Computed values

formula; space group; method; remark; κel at 300 K from the Wiedemann–Franz relation [W/(m·K)]; Pugh's ductility index (B/G); longitudinal sound velocity [km/s]; transverse elastic wave velocity vt [km/s]; average acoustic velocity [km/s]; Debye temperature θD [K]; glass limit of κ_lat [W/(m·K)]
Al3NbTi2; Cmmm, #65; r²SCAN; metallic, and in good metals electrons carry most of the heat; 37; 1.73; 7.13; 4.07; 4.53; 533; 1.3